Y2Cr2S5 in Pbca by r2SCAN+rVV10 => maximum local magnetic moment 3.39 μB, energetic preference for ferromagnetism over the lowest-lying alternative ordering -23.6 meV per magnetic atom
La4Pb3GeO4 in I4mm by r²SCAN (remark: without LO-TO splitting) => maximum zone-center phonon frequency (no LO-TO splitting) 506 cm^-1